Computed values

Formula & Space group & Method & Result \\
\hline
V2Ni8Pt & C2/m & r2SCAN + spin-orbit coupling & V orbital moment for magnetization along the b axis -0.009 Bohr magnetons \\
ZrTi2Pd3 & P4/mmm & r2SCAN + spin-orbit coupling & Ti orbital moment for magnetization along the c axis -0.005 Bohr magnetons; orbital magnetic moment of titanium with spins along the a axis -0.001 Bohr magnetons \\
GaCrMoO6 & P42nm & r2SCAN + spin-orbit coupling & Cr orbital moment for magnetization along the c axis -0.026 Bohr magnetons; orbital magnetic moment of chromium with spins along the a axis -0.027 Bohr magnetons \\
Na5VCl8 & Cmmm & r2SCAN + spin-orbit coupling & orbital magnetic moment of vanadium with spins along the a axis -0.038 Bohr magnetons; V orbital moment for magnetization along the c axis -0.037 Bohr magnetons \\
Ta2FePd & P4/mmm & r2SCAN + spin-orbit coupling & Ta orbital moment for magnetization along the c axis 0.003 Bohr magnetons; Fe orbital moment for magnetization along the c axis 0.058 Bohr magnetons; Pd orbital moment for magnetization along the c axis -0.006 Bohr magnetons; orbital magnetic moment of iron with spins along the a axis 0.048 Bohr magnetons; orbital magnetic moment of palladium with spins along the a axis 0.007 Bohr magnetons \\
MnAgAuZn & F-43m & r2SCAN + spin-orbit coupling & orbital magnetic moment of manganese with spins along the a axis -0.013 Bohr magnetons; orbital magnetic moment of silver with spins along the a axis 0.004 Bohr magnetons; orbital magnetic moment of gold with spins along the a axis 0.028 Bohr magnetons \\
SnVSbO6 & P-31c & r2SCAN + spin-orbit coupling & V orbital moment for magnetization along the c axis -0.024 Bohr magnetons; orbital magnetic moment of vanadium with spins along the a axis -0.032 Bohr magnetons \\
Hf6FeIn2 & P-62m & r2SCAN + spin-orbit coupling & orbital magnetic moment of iron with spins along [120] 0.030 Bohr magnetons \\
CrIr3 & P63/mmc & r2SCAN + spin-orbit coupling & Cr orbital moment for magnetization along the c axis 0.072 Bohr magnetons; orbital magnetic moment of chromium with spins along the a axis 0.092 Bohr magnetons \\
Co2VGa & P4/mmm & r2SCAN + spin-orbit coupling & Co orbital moment for magnetization along the c axis 0.031 Bohr magnetons; V orbital moment for magnetization along the c axis 0.004 Bohr magnetons; orbital magnetic moment of vanadium with spins along the a axis 0.007 Bohr magnetons \\
Co8Cu & I4/mmm & r2SCAN + spin-orbit coupling & Cu orbital moment for magnetization along the c axis 0.005 Bohr magnetons; orbital magnetic moment of copper with spins along the a axis 0.002 Bohr magnetons \\
Hf5FeCo4 & P4/mmm & r2SCAN + spin-orbit coupling & orbital magnetic moment of iron with spins along the a axis 0.024 Bohr magnetons \\